Simulation summary

We ran r2SCAN+U on O6 Pu1 U2 (Immm) and found that its magnetic moment is 8.00 μB/formula unit.

We ran r²SCAN on ScTi4N5 (R-3m) and found that its magnetic moment is 0.00 μB per formula unit.

When Cu2 Hf1 Li2 S4 (P222) is calculated with GGA-PBE, the magnetic moment is 0.00 μB/formula unit.

We ran r²SCAN on Cl1 Mg1 O6 (F222) (remark: the magnetic order is undecided) and found that its magnetic moment is 1.00 μB/formula unit.

We ran r²SCAN on Cr1 O6 Rh1 Tl1 (P312) (remark: doubtful) and found that its total magnetic moment is 0.00 μB per formula unit.

We ran r2SCAN+rVV10 on Ag3 Sb3 Sc2 (R-3m) and found that its total spin moment is 0.00 μB/formula unit.

When Co5 Ru1 (Amm2) is calculated with GGA-PBEsol, the net moment m per formula unit is 6.72 Bohr magnetons.

We ran r2SCAN+rVV10 on K3TaTe4 (I-43m) and found that its total spin moment per formula unit is 0.00 μB.